DFT results

1. Ti3GaC2 (P63/mmc), electrons: HSE06 + SOC 600 K Seebeck coefficient when doped to 1e+18 carriers per cubic centimeter 15 μV K⁻¹, 600 K Seebeck coefficient when doped to 1e+19 carriers per cubic centimeter 15 μV K⁻¹, 600 K Seebeck coefficient when doped to 1e+20 carriers per cubic centimeter 15 μV K⁻¹, 600 K Seebeck coefficient when doped to 1e+21 carriers per cubic centimeter 14 μV K⁻¹
2. SrCaZnSbP (Cmc21), electrons: r2SCAN + SOC (remark: The undoped crystal's own electrons and holes change the coefficient by 10 μV/K or more up to 10¹⁹ per cm³ at 600 K and up to 10¹⁹ at 900 K, and the second set's often at heavier doping and lower temperature too. Those values, of which some even have their sign reversed, hang on the gap, and on giving electrons and holes the same relaxation time. r2SCAN usually makes a gap too narrow. HSE06 gives these bands a gap of 0.61 eV) 600 K Seebeck coefficient when doped to 1e+18 carriers per cubic centimeter 13 μV K⁻¹, 600 K Seebeck coefficient when doped to 1e+19 carriers per cubic centimeter -332 μV K⁻¹, 600 K Seebeck coefficient when doped to 1e+20 carriers per cubic centimeter -179 μV K⁻¹, 600 K Seebeck coefficient when doped to 1e+21 carriers per cubic centimeter -39 μV K⁻¹
3. CaS2O7 (P-1, #2), electrons as charge carriers: HSE06 + SOC 600 K Seebeck coefficient when doped to 1e+18 carriers per cubic centimeter -525 μV K⁻¹, 600 K Seebeck coefficient when doped to 1e+19 carriers per cubic centimeter -328 μV K⁻¹, 600 K Seebeck coefficient when doped to 1e+20 carriers per cubic centimeter -148 μV K⁻¹
4. TlAlO2 (Fd-3m), holes: r2SCAN + SOC 600 K Seebeck coefficient when doped to 1e+18 carriers per cubic centimeter 820 μV K⁻¹, 600 K Seebeck coefficient when doped to 1e+19 carriers per cubic centimeter 622 μV K⁻¹, 600 K Seebeck coefficient when doped to 1e+20 carriers per cubic centimeter 424 μV K⁻¹, 600 K Seebeck coefficient when doped to 1e+21 carriers per cubic centimeter 225 μV K⁻¹
5. Y3BiO6 (Cmc21, #36), positive charge carriers (holes): r2SCAN + SOC 600 K Seebeck coefficient when doped to 1e+18 carriers per cubic centimeter 670 μV K⁻¹, 600 K Seebeck coefficient when doped to 1e+19 carriers per cubic centimeter 472 μV K⁻¹, 600 K Seebeck coefficient when doped to 1e+20 carriers per cubic centimeter 278 μV K⁻¹, 600 K Seebeck coefficient when doped to 1e+21 carriers per cubic centimeter 113 μV K⁻¹
6. PtS-type PtO, electrons as charge carriers: r2SCAN + SOC (remark: The undoped crystal's own electrons and holes change the coefficient by 10 μV/K or more up to 10²⁰ per cm³ at 300 K, up to 10²¹ at 600 K and up to 10²¹ at 900 K, and the second set's often at heavier doping and lower temperature too. Those values, of which some even have their sign reversed, hang on the overlap, and on giving electrons and holes the same relaxation time. r2SCAN can close a real gap) 600 K Seebeck coefficient when doped to 1e+18 carriers per cubic centimeter 49 μV K⁻¹, 600 K Seebeck coefficient when doped to 1e+19 carriers per cubic centimeter 47 μV K⁻¹, 600 K Seebeck coefficient when doped to 1e+20 carriers per cubic centimeter 25 μV K⁻¹, 600 K Seebeck coefficient when doped to 1e+21 carriers per cubic centimeter -94 μV K⁻¹
7. calcite-type AlBO3 (R-3c), holes: HSE06 + SOC 600 K Seebeck coefficient when doped to 1e+18 carriers per cubic centimeter 756 μV K⁻¹, 600 K Seebeck coefficient when doped to 1e+19 carriers per cubic centimeter 558 μV K⁻¹, 600 K Seebeck coefficient when doped to 1e+20 carriers per cubic centimeter 361 μV K⁻¹, 600 K Seebeck coefficient when doped to 1e+21 carriers per cubic centimeter 182 μV K⁻¹
8. Sr3SiO (Imma), holes: HSE06 + SOC 600 K Seebeck coefficient when doped to 1e+18 carriers per cubic centimeter 499 μV K⁻¹, 600 K Seebeck coefficient when doped to 1e+19 carriers per cubic centimeter 314 μV K⁻¹, 600 K Seebeck coefficient when doped to 1e+20 carriers per cubic centimeter 150 μV K⁻¹, 600 K Seebeck coefficient when doped to 1e+21 carriers per cubic centimeter 49 μV K⁻¹
9. BTe (R-3m), electrons: r2SCAN + SOC 600 K Seebeck coefficient when doped to 1e+18 carriers per cubic centimeter -660 μV K⁻¹, 600 K Seebeck coefficient when doped to 1e+19 carriers per cubic centimeter -464 μV K⁻¹, 600 K Seebeck coefficient when doped to 1e+20 carriers per cubic centimeter -280 μV K⁻¹, 600 K Seebeck coefficient when doped to 1e+21 carriers per cubic centimeter -125 μV K⁻¹
10. CsAuF6 (R-3), electrons: r2SCAN + SOC (remark: The electrons are so heavy that they may hop rather than move in bands, which the calculation assumes) 600 K Seebeck coefficient when doped to 1e+18 carriers per cubic centimeter -852 μV K⁻¹, 600 K Seebeck coefficient when doped to 1e+19 carriers per cubic centimeter -653 μV K⁻¹, 600 K Seebeck coefficient when doped to 1e+20 carriers per cubic centimeter -455 μV K⁻¹, 600 K Seebeck coefficient when doped to 1e+21 carriers per cubic centimeter -254 μV K⁻¹
11. WH (P63/mmc, #194), electrons as charge carriers: r2SCAN + SOC (remark: The undoped crystal's own electrons and holes change the coefficient by 10 μV/K or more up to 10²¹ per cm³ at 300 K, up to 10²¹ at 600 K and up to 10²¹ at 900 K, and the second set's often at heavier doping and lower temperature too. Those values, of which some even have their sign reversed, hang on the overlap, and on giving electrons and holes the same relaxation time. r2SCAN can close a real gap) 600 K Seebeck coefficient when doped to 1e+18 carriers per cubic centimeter 2 μV K⁻¹, 600 K Seebeck coefficient when doped to 1e+19 carriers per cubic centimeter 2 μV K⁻¹, 600 K Seebeck coefficient when doped to 1e+20 carriers per cubic centimeter 1 μV K⁻¹, 600 K Seebeck coefficient when doped to 1e+21 carriers per cubic centimeter -1 μV K⁻¹
12. LiBa4CuO4(CO3)2 (I-42m), electrons: HSE06 + SOC 600 K Seebeck coefficient when doped to 1e+18 carriers per cubic centimeter -681 μV K⁻¹, 600 K Seebeck coefficient when doped to 1e+19 carriers per cubic centimeter -482 μV K⁻¹, 600 K Seebeck coefficient when doped to 1e+20 carriers per cubic centimeter -284 μV K⁻¹, 600 K Seebeck coefficient when doped to 1e+21 carriers per cubic centimeter -93 μV K⁻¹